First-principles data

Q: What does LDA give for CoNi3 [R-3m]?
A: The magnetic moment is 0.84 μB per atom.
When Co0.25Ni0.75 (alloy, Fm-3m) is measured, the saturation moment per atom is 0.89 μB.

Q: What does r²SCAN give for the (10-10) surface of Er [P63/mmc] (6.1 Å film) (remark: doubtful)?
A: The magnetic moment is 3.27 μB per atom.